Computed values

[r2SCAN] Nb1 S6 Ta3 (P6322): mean Bader basin volume (Ta) = 13.3 Å³, mean Bader basin volume (Nb) = 14.5 Å³, mean Bader basin volume (S) = 21.6 Å³
[r2SCAN] Ir1 Sr4 (I41/amd): mean Bader basin volume (Sr) = 36.7 Å³, mean Bader basin volume (Ir) = 59.1 Å³
[r2SCAN] Ni1 Yb3 (Pnma): mean Bader basin volume (Yb) = 24.4 Å³, mean Bader basin volume (Ni) = 31.0 Å³
[r2SCAN] C2 S1 Sc4 Si1 (P-6m2): mean Bader basin volume (Sc) = 10.1 Å³, mean Bader basin volume (Si) = 29.0 Å³, mean Bader basin volume (C) = 17.8 Å³, mean Bader basin volume (S) = 22.8 Å³